DFT results

Crystal  Symmetry  Case  Functional  Remark  Result
α-dicobalt silicide  -  double counting: fixed, bands: pbesol, kelvin: 600  PBEsol+DMFT at 600 K with a fixed double counting  -  magnetic-ion share of the DMFT DOS at the gap edge where that share is smaller (0 if gapless or if a wide band sets the gap) 0.00 %
CoLi2H2  I4/mmm  double counting: fixed, bands: r2scan, kelvin: 600  r2SCAN+DMFT at 600 K with a fixed double counting  -  magnetic-ion share of the DMFT DOS at the gap edge where that share is smaller (0 if gapless or if a wide band sets the gap) 0.00 %
K2PdF5  P4/mmm  double counting: following, kelvin: 600  PBEsol+DMFT at 600 K  -  magnetic-ion share of the DMFT DOS at the gap edge where that share is smaller (0 if gapless or if a wide band sets the gap) 70 %
lithium manganate  P4_332  u: 4.0, double counting: following, bands: pbesol, kelvin: 600  PBEsol+DMFT at 600 K with U = 4 eV  -  magnetic-ion share of the DMFT DOS at the gap edge where that share is smaller (0 if gapless or if a wide band sets the gap) 12 %
Sc6Fe16Si7  I4/mmm  double counting: fixed, bands: pbesol, kelvin: 600  PBEsol+DMFT at 600 K with a fixed double counting  -  magnetic-ion share of the DMFT DOS at the gap edge where that share is smaller (0 if gapless or if a wide band sets the gap) 0.00 %
MnRhSi  Pnma  -  PBEsol+DMFT at 600 K with a fixed double counting  -  magnetic-ion share of the DMFT DOS at the gap edge where that share is smaller (0 if gapless or if a wide band sets the gap) 0.00 %
NbMnN  P4/nmm  double counting: fixed, bands: r2scan, kelvin: 600  r2SCAN+DMFT at 600 K with a fixed double counting  -  magnetic-ion share of the DMFT DOS at the gap edge where that share is smaller (0 if gapless or if a wide band sets the gap) 0.00 %
MnNb  Pm-3m  double counting: fixed, bands: r2scan, kelvin: 600  r2SCAN+DMFT at 600 K with a fixed double counting  -  magnetic-ion share of the DMFT DOS at the gap edge where that share is smaller (0 if gapless or if a wide band sets the gap) 0.00 %
hexagonal Mn3Ge  P6_3/mmc  -  PBEsol+DMFT at 600 K with a fixed double counting  -  magnetic-ion share of the DMFT DOS at the gap edge where that share is smaller (0 if gapless or if a wide band sets the gap) 0.00 %; mean persistent Mn moment (DMFT) 2.85 μB
Mg3NiO4  Pm-3m  u: 5.0, double counting: following, bands: r2scan, kelvin: 600  r2SCAN+DMFT at 600 K with U = 5 eV  -  magnetic-ion share of the DMFT DOS at the gap edge where that share is smaller (0 if gapless or if a wide band sets the gap) 59 %
Ir2Ti2Dy  I4/mmm  -  r2SCAN+DMFT at 600 K with a fixed double counting  4f levels left out  magnetic-ion share of the DMFT DOS at the gap edge where that share is smaller (0 if gapless or if a wide band sets the gap) 0.00 %
Nb4FeTe4  Ibam  double counting: fixed, bands: r2scan, kelvin: 600  r2SCAN+DMFT at 600 K with a fixed double counting  -  magnetic-ion share of the DMFT DOS at the gap edge where that share is smaller (0 if gapless or if a wide band sets the gap) 0.00 %
TlOsO3  R-3  double counting: following, kelvin: 600  r2SCAN+DMFT at 600 K  -  magnetic-ion share of the DMFT DOS at the gap edge where that share is smaller (0 if gapless or if a wide band sets the gap) 0.00 %
AlMoFe2  Fm-3m  -  PBEsol+DMFT at 600 K with a fixed double counting  -  magnetic-ion share of the DMFT DOS at the gap edge where that share is smaller (0 if gapless or if a wide band sets the gap) 0.00 %
Ba5Nb5O14  P2/m  -  r2SCAN+DMFT at 600 K  -  magnetic-ion share of the DMFT DOS at the gap edge where that share is smaller (0 if gapless or if a wide band sets the gap) 0.00 %
AgRh7Fe8  Pm-3m  double counting: fixed, bands: r2scan, kelvin: 600  r2SCAN+DMFT at 600 K with a fixed double counting  -  magnetic-ion share of the DMFT DOS at the gap edge where that share is smaller (0 if gapless or if a wide band sets the gap) 0.00 %; mean persistent Fe moment (DMFT) 2.78 μB
Cu3Ni2Fe3  P4/mmm  double counting: fixed, bands: r2scan, kelvin: 600  r2SCAN+DMFT at 600 K with a fixed double counting  -  magnetic-ion share of the DMFT DOS at the gap edge where that share is smaller (0 if gapless or if a wide band sets the gap) 0.00 %
SnMn6Nb2Ti3  P-3m1  j: 0.4, double counting: fixed, bands: r2scan, kelvin: 600  r2SCAN+DMFT at 600 K with J = 0.4 eV and a fixed double counting  -  magnetic-ion share of the DMFT DOS at the gap edge where that share is smaller (0 if gapless or if a wide band sets the gap) 0.00 %
TiFeAl  Cmcm  double counting: fixed, bands: pbesol, kelvin: 600  PBEsol+DMFT at 600 K with a fixed double counting  -  magnetic-ion share of the DMFT DOS at the gap edge where that share is smaller (0 if gapless or if a wide band sets the gap) 0.00 %
K2Ti5Se8  Pm  double counting: fixed, bands: r2scan, kelvin: 600  r2SCAN+DMFT at 600 K with a fixed double counting  -  magnetic-ion share of the DMFT DOS at the gap edge where that share is smaller (0 if gapless or if a wide band sets the gap) 0.00 %
Co2Ni4Ge3  Pnma  double counting: fixed, bands: pbesol, kelvin: 600  PBEsol+DMFT at 600 K with a fixed double counting  -  magnetic-ion share of the DMFT DOS at the gap edge where that share is smaller (0 if gapless or if a wide band sets the gap) 0.00 %
pyrochlore In2Mn2O7  -  -  PBEsol+DMFT at 600 K  -  magnetic-ion share of the DMFT DOS at the gap edge where that share is smaller (0 if gapless or if a wide band sets the gap) 60 %
RuFe  R-3m  double counting: fixed, bands: r2scan, kelvin: 600  r2SCAN+DMFT at 600 K with a fixed double counting  -  magnetic-ion share of the DMFT DOS at the gap edge where that share is smaller (0 if gapless or if a wide band sets the gap) 0.00 %
TlCrTe2  P-3m1  double counting: fixed, kelvin: 600  PBEsol+DMFT at 600 K with a fixed double counting  -  magnetic-ion share of the DMFT DOS at the gap edge where that share is smaller (0 if gapless or if a wide band sets the gap) 0.00 %
MnY3C4  Immm  double counting: fixed, bands: pbesol, kelvin: 600  PBEsol+DMFT at 600 K with a fixed double counting  -  magnetic-ion share of the DMFT DOS at the gap edge where that share is smaller (0 if gapless or if a wide band sets the gap) 0.00 %
Rh6Ca2SrP6  Immm  -  PBEsol+DMFT at 600 K with a fixed double counting  -  magnetic-ion share of the DMFT DOS at the gap edge where that share is smaller (0 if gapless or if a wide band sets the gap) 0.00 %
Nb2Mn3Ni3Li4O16  P1  double counting: following, bands: r2scan, kelvin: 600  r2SCAN+DMFT at 600 K  -  magnetic-ion share of the DMFT DOS at the gap edge where that share is smaller (0 if gapless or if a wide band sets the gap) 38 %
Fe2YSiC  Cmcm  double counting: fixed, bands: r2scan, kelvin: 600  r2SCAN+DMFT at 600 K with a fixed double counting  -  magnetic-ion share of the DMFT DOS at the gap edge where that share is smaller (0 if gapless or if a wide band sets the gap) 0.00 %
VO  Pm-3m  u: 6.1, double counting: following, bands: r2scan, kelvin: 600  r2SCAN+DMFT at 600 K with U = 6.1 eV  -  magnetic-ion share of the DMFT DOS at the gap edge where that share is smaller (0 if gapless or if a wide band sets the gap) 0.00 %
ZrNi4As2  P42/mnm  double counting: fixed, bands: r2scan, kelvin: 600  r2SCAN+DMFT at 600 K with a fixed double counting  -  magnetic-ion share of the DMFT DOS at the gap edge where that share is smaller (0 if gapless or if a wide band sets the gap) 0.00 %
La3Ni2In3  C2/m  -  r2SCAN+DMFT at 600 K with a fixed double counting  -  magnetic-ion share of the DMFT DOS at the gap edge where that share is smaller (0 if gapless or if a wide band sets the gap) 0.00 %
MoNbBa2O6  I4_1/amd  double counting: following, bands: r2scan, kelvin: 600  r2SCAN+DMFT at 600 K  -  magnetic-ion share of the DMFT DOS at the gap edge where that share is smaller (0 if gapless or if a wide band sets the gap) 46 %